Simulation summary

Formula; Symmetry; Case; Theory; Remark; Result
tetragonal Cr3W; P4/mmm; -; r2SCAN; -; "nearest-neighbour Cr–Cr distance 2.59 Å; NN W–Cr separation 2.59 Å"
monoclinic PdSe4V; Cm; -; r2SCAN+rVV10; -; net spin moment 0.2 Bohr magnetons per atom
43.9Al2O3-56.1HfO2 glass (mol%); -; -; r2SCAN; a learned potential made the glass; static relative permittivity 12.731
Ba2PdCu3Sn4; P-4m2; -; r2SCAN; -; "principal EFG component Vzz at the Ba site 1.51 ×10²¹ V/m²; EFG asymmetry parameter η at the Ba site 0.38; Ba quadrupolar coupling constant CQ (absolute value) 8.59 MHz; highest Ba NQR frequency 4.40 MHz; principal EFG component Vzz at the Pd site 3.70 ×10²¹ V/m²; EFG asymmetry parameter η at the Pd site 0.00"
hexagonal Nb3O6Sn; P6_3/mcm; -; r2SCAN; In frozen waves, with the same functional and other k-points, the mode nearest to the one at 148 cm⁻¹ lies at 158, so that frequency is doubtful; "rate of change of the top mode's frequency with pressure 3.9 cm-1/GPa; mode Grüneisen parameter of the highest-frequency phonon 0.67; smallest Gruneisen parameter of phonon modes at 50 cm-1 and above -0.02; B0 116 GPa"
zinc-blende GeSi; F-43m; Co on Ge's site; r2SCAN with HSE06 band edges; -; "E(+1/0) - E_VBM 0.03 eV; E_CBM - E(+1/0) 1.07 eV; E(0/−1) - E_VBM 0.45 eV; E_CBM - E(0/−1) 0.65 eV; E(−1/−2) - E_VBM 1.04 eV; E_CBM - E(−1/−2) 0.06 eV"
Be2Zn2Se3Te; R3m; -; rSCAN; -; formation energy -0.7 eV per atom
TaRh2Al; P4/mmm; -; HSE06; -; lowest zone-centre optic mode frequency (negative when imaginary) 129.9 1/cm
monoclinic Br2I4Rb2Th; C2/m; lattice parameters set to Cs2ThBr2I4 values; PBEsol; without LO-TO splitting; highest Γ-point phonon frequency 188 1/cm
trigonal BiCsI6Sn; P312; -; r2SCAN+rVV10; -; "electron density-of-states effective mass 2.7 m0; effective density of states in the conduction band at room temperature 1.1e+20 per cm³; energy offset of the second conduction band from the first 0.06 eV; hole eff. mass 4.5 m0; DOS effective mass m*_DOS (holes) 4.9 m0; effective density of states for holes at room temperature 2.7e+20 per cm³"
tetragonal Bi4La2Zn; P-4m2; -; r2SCAN+rVV10; -; "modulus of rigidity (G) 31.4 GPa; elastic modulus 79.6 GPa; Poisson's ratio σ 0.27; density ρ 9.20 g/cm³; K 54.9 GPa; universal anisotropic index 0.55"
triclinic Cu2O6PbSr3; P-1; 44% unlike-species pairs, P-1 ordering; SCAN+rVV10; doubtful: it includes the strain energy of another functional's geometry; formation energy -2.1 eV per atom
rhombohedral CN3O4Y8; R-3m; -; r2SCAN; -; "Y 4d contribution to N(EF) in states per eV per Y atom 0.40; C 2p contribution to N(EF) in states per eV per C atom 0.073; O 2p contribution to N(EF) in states per eV per O atom 0.051; N 2p contribution to N(EF) in states per eV per N atom 0.048"
trigonal O9Sr3Ta2V; P-3m1; -; r2SCAN+U; -; "C11 284 GPa; C12 91.7 GPa; C13 104 GPa; C33 271 GPa; C44 111 GPa; C14 -20.2 GPa"
(11-20) rhombohedral HgS2Te3Zn4 surface; R3m; 4.1 Å thick film; HSE06; -; surface ionization potential 6.1 eV
Tl4AcNp3O12; Im-3m; -; r2SCAN; -; "energy above the convex hull 43 meV atom⁻¹; atomisation energy per atom 5.48 eV per atom; density ρ 9.55 g/cm³; ΔHf (incl. SOC) -2.521 eV per atom"